tetragonal CoCu8 in I4/mmm; DFT-r2SCAN; volume of the conventional unit cell (Z = 2) 206.7 Å³
orthorhombic SnCdPAs in I212121; PET-MAD-S 1.6+D3(BJ) (machine-learned potential); conventional cell volume 423.1 Å³; number of atoms in the cell 16